DFT results

* monoclinic ordered GeSe$_{0.5}$S$_{0.5}$ [#11], p-type carriers: PBEsol on HSE06 bands highest phonon energy 38 meV
* AlTi$_{2}$N MAX phase: DFT (r2SCAN) highest phonon energy 77 meV
* tetragonal AuPtPdHf [#119]: DFT (r2SCAN) highest phonon energy 22 meV
* InGaN2 [Pmc21], electrons: PBEsol on HSE06 bands highest phonon energy 85 meV
* L12 TaIr3 [Pm-3m]: DFT (r2SCAN) highest phonon energy 27 meV